{"formula": "Rb2Pa2Te5", "sg": "Cmce", "xc": "r2SCAN+rVV10", "energy above the ground-state hull [meV per atom]": 0.0, "cohesive energy E_c [eV per atom]": 4.30, "ρ [g/cc]": 6.60, "formation energy with SOC [eV per atom]": -1.200}